{"compound": "Hf2CuB2", "space_group": "Cmmm", "method": "r²SCAN", "volume of the conventional unit cell (Z = 2) [Å³]": 126.6}
{"compound": "CsKPdPo2", "space_group": "Pmmn", "method": "r²SCAN", "unit cell volume [Å³]": 382.6, "number of atoms in the cell": 10}
{"compound": "YAuS2", "space_group": "P2/m", "method": "HISS", "cell volume (8 atoms) [Å³]": 188.8}
{"compound": "Ta3Au", "space_group": "P4/mmm", "method": "r²SCAN", "cell volume [Å³]": 71.18, "number of formula units Z": 1}
{"compound": "La4AsPTe2", "space_group": "Pmm2", "method": "GGA-PBEsol", "unit cell volume [Å³]": 240.8, "number of atoms in the cell": 8, "volume per atom [Å³]": 30.10}
{"compound": "NaLiO", "space_group": "P4/nmm", "method": "vdW-DF3-opt2", "cell volume V (Z = 2) [Å³]": 60.36}
{"compound": "α-cesium tin bromide", "method": "r²SCAN", "volume of the unit cell (5 atoms) [Å³]": 199.5, "volume per atom [Å³]": 39.89}
{"compound": "PbMg3Zn2Se6", "space_group": "Cm", "method": "HSE", "volume of the unit cell (Z = 2) [Å³]": 600.7}
{"compound": "LaCu2Ge2", "space_group": "I4/mmm", "method": "r²SCAN", "volume of the unit cell [Å³]": 180.8, "number of atoms in the cell": 10}
{"compound": "SnGe2SiO8", "space_group": "Cmm2", "method": "GGA-PBEsol", "cell volume V (24 atoms) [Å³]": 232.1}
{"compound": "Ni3Cu", "space_group": "I4/mmm", "method": "EAM (force field)", "unit-cell volume (16 atoms) [Å³]": 178.0}
{"compound": "CeFe6Pd9", "space_group": "R-3m", "method": "r²SCAN", "unit-cell volume (hexagonal axes, 48 atoms) [Å³]": 709.0}
{"compound": "TlLu17Ga18O54", "space_group": "P3m1", "method": "r²SCAN", "unit cell volume (90 atoms) [Å³]": 1073}
{"compound": "copper antimony ditelluride", "space_group": "R3m", "method": "PET-OMat-S (machine-learned potential)", "unit cell volume (hexagonal axes, 12 atoms) [Å³]": 387.4}
{"compound": "Sc3Pd4Zn2", "space_group": "C2/m", "method": "vdW-DF", "cell volume [Å³]": 323.8, "number of atoms in the cell": 18}
{"compound": "Sn2SSe", "space_group": "P4/mmm", "method": "AM05", "unit-cell volume [Å³]": 100.9, "number of formula units Z": 1}
{"compound": "V7Ru", "space_group": "Im-3m", "method": "r²SCAN", "volume of the unit cell [Å³]": 210.9, "number of atoms in the cell": 16}
{"compound": "Y12Ni6Cd", "space_group": "Im-3", "method": "r²SCAN", "unit cell volume [Å³]": 918.8, "number of atoms in the cell": 38}
{"compound": "AgZnPO4", "space_group": "I-4", "method": "r²SCAN", "volume of the unit cell (Z = 2) [Å³]": 189.5}
{"compound": "CSi3", "space_group": "Fmm2", "method": "GGA-PBEsol", "unit cell volume (Z = 4) [Å³]": 243.8}
{"compound": "Co2SiO4", "space_group": "I-42d", "method": "HSE", "cell volume [Å³]": 322.0, "number of atoms in the cell": 28, "volume per atom [Å³]": 11.50}
{"compound": "PdNb2Se6", "space_group": "C2/m", "method": "rVV10", "volume of the unit cell [Å³]": 413.0, "number of formula units Z": 2, "volume per atom [Å³]": 22.95}
{"compound": "FeRu2Al", "space_group": "R-3m", "method": "GGA-PBEsol", "cell volume V (hexagonal axes) [Å³]": 154.2, "number of formula units Z": 3}
{"compound": "HfNi4Zn2Ge", "space_group": "P4/mmm", "method": "GGA-PBEsol", "unit cell volume [Å³]": 101.1, "number of atoms in the cell": 8}